Simulation summary

At the Boltzmann equation in r2SCAN+rVV10 level, In7As5S3 (Cm, No. 8) shows a share of the lattice thermal conductivity that is tunnelling between modes at 300 K by the Boltzmann equation in r2SCAN of 2.63 %, a ratio of the best direction's lattice thermal conductivity to the worst's at 300 K by the Boltzmann equation in r2SCAN of 2.89, a lattice thermal conductivity in its worst direction at 300 K by the Boltzmann equation in r2SCAN of 1.89 W/(m K), a mean width of the phonons, as a share of their frequency, at 300 K by the Boltzmann equation in r2SCAN of 1.81 %, a mean lattice thermal conductivity at 300 K by the Boltzmann equation in r2SCAN of 4.10 W/(m K) and a mean lattice thermal conductivity in r2SCAN with dispersion forces at 300 K in grains of 50 nm of 1.6 W/(m K).
According to Boltzmann equation in r2SCAN, Ba6HfO8 (Fm-3m) has a share of the lattice thermal conductivity that is tunnelling between modes at 300 K by the Boltzmann equation in r2SCAN of 20.85 %, a ratio of the best direction's lattice thermal conductivity to the worst's at 300 K by the Boltzmann equation in r2SCAN of 1.00, a lattice thermal conductivity in its worst direction at 300 K by the Boltzmann equation in r2SCAN of 1.84 W/(m K), a mean width of the phonons, as a share of their frequency, at 300 K by the Boltzmann equation in r2SCAN of 5.52 % and a mean lattice thermal conductivity in r2SCAN at 300 K of 1.8 W/(m K).
At the Boltzmann equation in r2SCAN+rVV10 level, AgIn2AsS2 (I-4m2, No. 119) shows a share of the lattice thermal conductivity that is tunnelling between modes at 300 K by the Boltzmann equation in r2SCAN of 6.58 %, a ratio of the best direction's lattice thermal conductivity to the worst's at 300 K by the Boltzmann equation in r2SCAN of 2.70, a lattice thermal conductivity in its worst direction at 300 K by the Boltzmann equation in r2SCAN of 0.67 W/(m K), a mean width of the phonons, as a share of their frequency, at 300 K by the Boltzmann equation in r2SCAN of 3.18 % and a mean lattice thermal conductivity at 300 K by the Boltzmann equation in r2SCAN of 1.42 W/(m K).
At the Boltzmann equation in r2SCAN level, Ca2VO3 (P-3m1, No. 164) shows a share of the lattice thermal conductivity that is tunnelling between modes at 300 K by the Boltzmann equation in r2SCAN of 1.01 % and a mean width of the phonons, as a share of their frequency, in r2SCAN at 300 K of 0.8 %.